Computed values

When Tl<sub>2</sub>SnS<sub>2</sub> (Fddd, No. 70) is calculated with DFT (PBEsol), the calculated density is 7.06 g/cc, the energy above the convex hull of competing phases is 32 meV atom⁻¹ and the electronic density of states at the Fermi level N(E<sub>F</sub>) is 0.06 per eV per atom. We ran DFT (r2SCAN) on Zr<sub>5</sub>Al<sub>3</sub>C<sub>2</sub> (Cmcm, No. 63) (no spin) and found that its calculated density is 5.39 g/cc, its atomization energy per atom is 6.15 eV per atom and its electronic density of states at the Fermi level N(E<sub>F</sub>) is 0.315 per eV per atom. When La2Cu3In5 (Ibam) is calculated with DFT (r2SCAN), the calculated density is 7.63 g/cc, the energy above the convex hull of competing phases is 13 meV atom⁻¹, the atomization energy per atom is 3.59 eV per atom and the electronic density of states at the Fermi level N(E<sub>F</sub>) is 0.42 per eV per atom. We ran DFT (r2SCAN) on Ti4C3N (I4/mmm) and found that its calculated density is 5.04 g/cc, its energy above the convex hull of competing phases is -2 meV atom⁻¹, its atomization energy per atom is 7.05 eV per atom and its electronic density of states at the Fermi level N(E<sub>F</sub>) is 0.22 per eV per atom. We ran r2SCAN+rVV10 on Sc<sub>3</sub>SbTe<sub>3</sub> (P2/m, No. 10) and found that its calculated density is 5.27 g/cc, its energy above the convex hull of competing phases is 35 meV atom⁻¹, its atomization energy per atom is 4.60 eV per atom and its electronic density of states at the Fermi level N(E<sub>F</sub>) is 0.06 per eV per atom. We ran DFT (r2SCAN) on Ba<sub>2</sub>TiSiP<sub>4</sub> (C2/c, No. 15) and found that its calculated density is 3.75 g/cc, its energy above the convex hull of competing phases is 104 meV atom⁻¹ and its atomization energy per atom is 4.36 eV per atom. When Zr<sub>5</sub>B<sub>4</sub> (P-6m2, No. 187) is calculated with DFT (r2SCAN), the calculated density is 6.28 g/cc, the energy above the convex hull of competing phases is 24 meV atom⁻¹, the atomization energy per atom is 6.60 eV per atom and the electronic density of states at the Fermi level N(E<sub>F</sub>) is 0.52 per eV per atom. We ran r2SCAN+rVV10 on Ta<sub>4</sub>MoS<sub>2</sub> (I4/mmm, No. 139) and found that its calculated density is 12.65 g/cc, its energy above the convex hull of competing phases is 69 meV atom⁻¹, its atomization energy per atom is 7.13 eV per atom and its electronic density of states at the Fermi level N(E<sub>F</sub>) is 0.58 per eV per atom. When Ca2CrMoO8 (I-4m2) is calculated with DFT (r2SCAN), the calculated density is 3.425 g/cc, the mean nearest-neighbour distance is 1.823 Å, the lattice parameter along the a axis is 7.318 Å, the lattice constant c is 6.447 Å, the mean interatomic distance between chromium and its 4 nearest neighbouring atoms is 1.656 Å and the mean interatomic distance between molybdenum and its 4 nearest neighbouring atoms is 1.767 Å. When amorphous Si58Mg34Ca8 oxynitride with 24% N is calculated with r2SCAN+rVV10 (remark: a learned potential made the glass), the mass density (ρ) is 2.764 g/cc, the Young's modulus is 112.911 GPa, the average number of nearest neighbors per cation is 4.379, the mean bond distance is 1.889 Å and the formation energy relative to the pure elements is -2.536 eV per atom. When Sc<sub>2</sub>SiTe (I4<sub>1</sub>/amd, No. 141) is calculated with r2SCAN+rVV10, the calculated density is 4.44 g/cc, the atomization energy per atom is 4.97 eV per atom and the electronic density of states at the Fermi level N(E<sub>F</sub>) is 0.158 per eV per atom. When Hg2As3P (P21) is calculated with DFT (r2SCAN), the calculated density is 6.91 g/cc and the atomization energy per atom is 2.12 eV per atom. When Nb2Co7 (Fmmm) is calculated with DFT (r2SCAN), the calculated density is 9.03 g/cc. We ran optB86b-vdW on LiGe<sub>2</sub>N<sub>3</sub> (Cmc2<sub>1</sub>, No. 36) and found that its calculated density is 4.80 g/cc and its energy above the convex hull of competing phases is -123 meV atom⁻¹. We ran r2SCAN+rVV10 on a-Ta<sub>27.3</sub>Si<sub>1.4</sub>O<sub>71.2</sub> (remark: a learned potential made the glass) and found that its mass density (ρ) is 7.21 g/cc. We ran DFT (r2SCAN) on TaNb<sub>3</sub>Pd<sub>4</sub> (I4/mmm, No. 139) and found that its calculated density is 11.42 g/cc, its mean nearest-neighbour distance is 2.799 Å, its lattice parameter along the a axis is 5.598 Å, its lattice constant c is 8.214 Å, its mean interatomic distance between niobium and its 12 nearest neighbouring atoms is 2.834 Å and its mean interatomic distance between tantalum and its 12 nearest neighbouring atoms is 2.834 Å.